Calculated properties

When monoclinic AuPS<sub>2</sub> in Pm, No. 6 is calculated with r²SCAN+rVV10, the elastic constant (C44) is 11.1 GPa, the elastic constant (C55) is 12.6 GPa, the elastic constant (C66) is 5.1 GPa, the elastic constant (C15) is -8.2 GPa, the elastic constant (C25) is -1.2 GPa and the elastic constant (C35) is 1.3 GPa.

When tetragonal AlGa<sub>2</sub>Mg<sub>2</sub> in P4/mbm, No. 127 is calculated with r²SCAN, the elastic constant (C11) is 105 GPa, the elastic constant (C12) is 62.5 GPa, the elastic constant (C13) is 29.8 GPa, the elastic constant (C33) is 102 GPa, the elastic constant (C44) is 24.3 GPa and the elastic constant (C66) is 21.8 GPa.

We ran r²SCAN on Hf4GaSi in P4/mcc and found that its elastic constant (C11) is 236 GPa, its elastic constant (C12) is 82.9 GPa, its elastic constant (C13) is 83.6 GPa, its elastic constant (C33) is 257 GPa, its elastic constant (C44) is 112 GPa and its elastic constant (C66) is 84.2 GPa.

When monoclinic Pb<sub>2</sub>P<sub>2</sub>Se<sub>6</sub> in P2<sub>1</sub>/c, No. 14 is calculated with r²SCAN+rVV10, the elastic constant (C44) is 23.6 GPa, the elastic constant (C55) is 21.0 GPa, the elastic constant (C66) is 16.6 GPa, the elastic constant (C15) is -3.4 GPa, the elastic constant (C25) is -0.1 GPa and the elastic constant (C35) is 3.3 GPa.

We ran r²SCAN+rVV10 on monoclinic VS<sub>2</sub>H in P2<sub>1</sub>/m, No. 11 (remark: elastically unstable) and found that its elastic constant (C11) is 113 GPa, its elastic constant (C12) is 32.8 GPa, its elastic constant (C13) is 3.6 GPa, its elastic constant (C22) is 118 GPa, its elastic constant (C23) is 9.2 GPa and its elastic constant (C33) is 54.9 GPa.

We ran r²SCAN on orthorhombic CuPdRhZr in Pmmm, No. 47 and found that its elastic constant (C44) is 106 GPa, its elastic constant (C55) is 88.8 GPa and its elastic constant (C66) is 105 GPa.

We ran r²SCAN on Ti2CrRh in P4/mmm and found that its elastic constant (C11) is 288 GPa, its elastic constant (C12) is 123 GPa, its elastic constant (C13) is 97.1 GPa, its elastic constant (C33) is 295 GPa, its elastic constant (C44) is 88.7 GPa and its elastic constant (C66) is 84.6 GPa.

When Mn3GeCl8 in R-3m is calculated with r²SCAN+U+rVV10, the elastic constant (C11) is 62.8 GPa, the elastic constant (C12) is 20.4 GPa, the elastic constant (C13) is 10.9 GPa, the elastic constant (C33) is 24.7 GPa, the elastic constant (C44) is 6.6 GPa and the elastic constant (C14) is 1.4 GPa.